Computed values

Task: estimate the HSE06 result for P vacancy in Pb4O(BO3)(PO4) in P21/c.
Answer: acceptor ionization energy (0/1-) 1.61 eV, transition level ε(0/1-) measured down from the CBM 2.30 eV, transition level ε(1-/4-) measured from the VBM 1.92 eV, transition level ε(1-/4-) measured down from the CBM 1.99 eV, transition level ε(4-/5-) measured from the VBM 1.98 eV and transition level ε(4-/5-) measured down from the CBM 1.93 eV

Q: What does r2SCAN give for marcasite-type ruthenium dinitride?
A: The ε2^inter(3 eV) is 12 and the ε2^inter(5 eV) is 11.

Task: estimate the r²SCAN with spin–orbit coupling result for Fe₃IrSi₄ in R3, #146.
Answer: magnetocrystalline anisotropy coefficient 0.76 MJ/m³ and MAE 0.15 meV per magnetic atom

Task: estimate the r2SCAN result for Na5GaGe2 in P21/m.
Answer: volume per atom 26 Å³ per atom

Task: estimate the r2SCAN result for Nb₂PdSn in P2₁/m, #11.
Answer: bulk modulus K 143 GPa

Q: What does HSE06 give for phosphorus-site carbon in In₃AsP₂ in Cc, #9 (site 4a at 0.38 0.42 0.13)?
A: The acceptor ionization energy (0/1-) is 0.03 eV and the transition level ε(0/1-) measured down from the CBM is 1.04 eV.

Q: What does r2SCAN give for MgRuRhSb in F4̄3m, #216?
A: The ε2^inter(0.5 eV) is 18, the ε2^inter(0.75 eV) is 29, the ε2^inter(1 eV) is 26, the ε2^inter(1.25 eV) is 21, the ε2^inter(1.5 eV) is 20 and the ε2^inter(2 eV) is 21.

Task: estimate the r2SCAN result for ZnHgS₂ in Pmn2₁, #31.
Answer: electron band mass 0.13 m_0

Q: What does r2SCAN give for MoNi3 on 4H-SiC(000-1)?
A: The interfacial energy σ is 1.55 J/m².

Q: What does PBEsol give for SrAu₄Ag in F4̄3m, #216?
A: The lowest ω_opt(Γ) (< 0 if imaginary) is 50.84 1/cm, the λe-ph is 0.337 and the mean free path of electrons at 300 K is 10.37 nm.

Task: estimate the HSE06 result for cadmium-site praseodymium in CdGaSbS in R3m, #160 (remark: 4f levels left out).
Answer: transition level ε(1+/0) measured from the VBM 0.90 eV and donor ionization energy (1+/0) 0.01 eV

Q: What does r2SCAN give for HoNiAl in P6̄2m, #189?
A: The CIELAB lightness is 79, the colour parameter a* is -4, the CIE b* is 0.00 and the CIELAB chroma is 4.

Q: What does r2SCAN give for Ta₂Nb₃Al in Cmmm, #65?
A: The stiffness matrix element C11 is 226 GPa, the stiffness matrix element C12 is 143 GPa, the stiffness matrix element C13 is 151 GPa, the stiffness matrix element C22 is 246 GPa, the stiffness matrix element C23 is 146 GPa and the stiffness matrix element C33 is 231 GPa.

Q: What does r²SCAN+U+rVV10 shifted to the HSE06 gap give for (NH₄)₂CrCl₅·H₂O in Pnma, #62?
A: The refractive index along the a axis at 589 nm is 1.75, the refractive index at 589 nm for light polarized along b is 1.79 and the refractive index n in the crystallographic c direction at λ = 589 nm is 1.78.

Q: What does r2SCAN give for AuNbS₂ in P6₃/mmc, #194?
A: The avg. Bader vol. (Au) is 23.4 Å^3, the avg. Bader vol. (Nb) is 13.2 Å^3 and the avg. Bader vol. (S) is 19.3 Å^3.

Q: What does r²SCAN with spin–orbit coupling give for HgCdTe₂ in Cm, #8 (remark: The undoped crystal's own electrons and holes change the coefficient by 10 μV/K or more up to 10¹⁸ per cm³ at 300 K, up to 10¹⁹ at 600 K and up to 10²⁰ at 900 K, and the second set's often at heavier doping and lower temperature too. Those values, of which some even have their sign reversed, hang on the gap, and on giving electrons and holes the same relaxation time. r2SCAN usually makes a gap too narrow. HSE06 gives these bands a gap of 0.45 eV)?
A: The Seebeck coefficient α at 300 K without doping is -172 μV/K, the Seebeck coefficient α at 600 K without doping is -116 μV/K and the Seebeck coefficient α at 900 K without doping is -99 μV/K.